{"compound": "Hf6VSb2", "space_group": "P-62m", "method": "r2SCAN", "bulk elastic modulus [GPa]": 119}
{"compound": "Mn3Co2", "space_group": "#166", "method": "r2SCAN", "bulk elastic modulus [GPa]": 123}
{"compound": "SrPdGe", "space_group": "#198", "method": "r2SCAN", "bulk elastic modulus [GPa]": 68}
{"compound": "La2Ni5Cu12", "space_group": "#166", "method": "r2SCAN", "bulk elastic modulus [GPa]": 129}
{"compound": "Ta4MoMn", "space_group": "#123", "method": "r2SCAN", "bulk elastic modulus [GPa]": 229}
{"compound": "RuRh4", "space_group": "#166", "method": "r2SCAN", "bulk elastic modulus [GPa]": 293}
{"compound": "PtTi4S8", "space_group": "#12", "method": "r2SCAN", "bulk elastic modulus [GPa]": 74}
{"compound": "AgMn3O8", "space_group": "#12", "method": "r²SCAN+U", "bulk elastic modulus [GPa]": 66}
{"compound": "Ba2SeH2", "space_group": "#139", "method": "HSE06", "bulk elastic modulus [GPa]": 36}
{"compound": "SiF4 (tetrafluorosilane)", "space_group": "#217", "method": "r²SCAN+rVV10", "bulk elastic modulus [GPa]": 12}
{"compound": "V4AlC2S", "space_group": "#187", "method": "r2SCAN", "bulk elastic modulus [GPa]": 191}
{"compound": "Li4AgF5", "space_group": "#12", "method": "r2SCAN", "bulk elastic modulus [GPa]": 58}
{"compound": "Sr6Se5", "space_group": "#12", "method": "r²SCAN+rVV10", "bulk elastic modulus [GPa]": 39}
{"compound": "SrLa2Se2F4", "space_group": "#139", "system": "with the lattice vectors of SrLa2S2F4", "method": "r2SCAN", "bulk elastic modulus [GPa]": 108}
{"compound": "CaPdZn2", "space_group": "#63", "method": "r2SCAN", "bulk elastic modulus [GPa]": 62}
{"compound": "InTa3Se6", "space_group": "#189", "method": "PBEsol", "bulk elastic modulus [GPa]": 36}
{"compound": "suanite (dimagnesium diborate)", "method": "r2SCAN", "bulk elastic modulus [GPa]": 128}
{"compound": "TaCoGe", "space_group": "#62", "method": "r2SCAN", "bulk elastic modulus [GPa]": 233}
{"compound": "TiVSi4", "space_group": "#22", "method": "r2SCAN", "bulk elastic modulus [GPa]": 166}
{"compound": "Ba5Sb2OS", "space_group": "#123", "method": "r²SCAN+rVV10", "bulk elastic modulus [GPa]": 39}
{"compound": "Y3AgGa", "space_group": "#63", "method": "r2SCAN", "bulk elastic modulus [GPa]": 61}
{"compound": "Sc8Ag2In", "space_group": "#12", "method": "r2SCAN", "bulk elastic modulus [GPa]": 65}
{"compound": "TlZnF3", "space_group": "#221", "method": "PBEsol", "bulk elastic modulus [GPa]": 84}
{"compound": "RbCu5Se3", "space_group": "#51", "method": "r2SCAN", "bulk elastic modulus [GPa]": 36}